DFT results

r²SCAN+rVV10 gives ordered SiSe₀.₅S₁.₅ (space group No. 8) a distance to the next valence band of 0.75 eV.

r2SCAN gives a dilute Ga impurity in ordered TiGe₀.₇₅Si₀.₂₅ (space group No. 11) (remark: it replaces Ge; with a chemical potential of 0.0 eV for the replaced atom) a heat of solution from its element of 0.03 eV.